Simulation summary

## HfNb2C2 (Immm)
the bands' velocities (r²SCAN, with PBEsol's spin-orbit correction) results
Drude plasma energy at the r2SCAN level, with any correction for the spin-orbit interaction: 4.04 eV

## Hf3Pd4Ge4 (Immm)
the bands' velocities (r²SCAN, with PBEsol's spin-orbit correction) results
Drude plasma energy at the r2SCAN level, with any correction for the spin-orbit interaction: 1.89 eV

## ZrTiIr (No. 107), spin-orbit: if heavy
the bands' velocities (r²SCAN, with PBEsol's spin-orbit correction) results
Drude plasma energy at the r2SCAN level, with any correction for the spin-orbit interaction: 3.87 eV